[PBEsol] tungsten dinitride (WN2) (space group P-6m2): unit cell volume (3 atoms) = 28.25 Å³
[r2SCANh] BaSbO2Cl (space group Cmcm): cell volume V (Z = 4) = 419.0 Å³
[r²SCAN] ScZrP2 (space group R-3m): volume of the unit cell (hexagonal axes, 12 atoms) = 223.3 Å³
[r²SCAN] SrNbVO6 (space group P-1): cell volume = 253.3 Å³, number of atoms in the cell = 18
[PET-OMat-S (machine-learned potential)] PbGe9 (space group Imm2): volume of the unit cell (Z = 2) = 513.7 Å³
[r²SCAN] ZnAu2Ga (space group P6_3/mmc): volume of the conventional unit cell = 139.5 Å³, number of atoms in the cell = 8
[r2SCAN+rVV10] AsP3 (space group Pm): cell volume V (Z = 1) = 84.68 Å³
[PET-OMat-S (machine-learned potential)] Ge2Si7C (space group R3m): unit cell volume (hexagonal axes, 30 atoms) = 572.1 Å³, volume per atom = 19.07 Å³